## YCo2AlC (No. 63)
PET-OMat-S (machine-learned potential) results
cell volume (20 atoms): 276.3 Å³

## CsAg3O2 (No. 164)
r²SCAN results
cell volume: 151.9 Å³
number of formula units Z: 1

## AgWOF5 (C2/c)
r²SCAN results
cell volume: 481.3 Å³
number of atoms in the cell: 32

## HfTaSi2 (No. 65)
GGA-PBE results
cell volume (8 atoms): 133.6 Å³

## Cs5P5Se12 (P-4)
optB88-vdW results
cell volume (44 atoms): 1460 Å³

## Cs16Ag8Sc7SbBr48 (No. 225)
HSEsol results
cell volume (Z = 4): 10410 Å³

## Y2Cu3Si (No. 11)
r²SCAN results
cell volume (Z = 2): 214.3 Å³

## tungsten dioxide (WO2) (No. 15)
HSE06+D3(BJ) results
cell volume (Z = 4): 129.8 Å³

## C22H16CuN10O6 (No. 2)
r2SCAN+rVV10 results
cell volume: 529.1 Å³
number of atoms in the cell: 55
volume per atom: 9.620 Å³

## Al3NPSb (No. 156)
LAK results
cell volume: 118.6 Å³
number of atoms in the cell: 6
volume per atom: 19.77 Å³

## ordered AlAs0.75P0.25 (No. 215)
MACE-MPA-0 (machine-learned potential) results
cell volume (8 atoms): 181.2 Å³
volume per atom: 22.65 Å³

## SbPSSe2 (No. 8)
HSE06+D3(BJ) results
cell volume: 458.2 Å³
number of formula units Z: 4

## MgB9N (No. 166)
r²SCAN results
cell volume (hexagonal axes): 519.4 Å³
number of formula units Z: 6

## YCu2Si2 (I4/mmm)
PET-OMat-S (machine-learned potential) results
cell volume: 157.5 Å³
number of atoms in the cell: 10

## InGa4AlP6 (R3)
r2SCAN+D4 results
cell volume (hexagonal axes): 753.1 Å³
number of formula units Z: 3

## TiV4Mo (F-43m)
GGA-PBEsol results
cell volume: 337.1 Å³
number of atoms in the cell: 24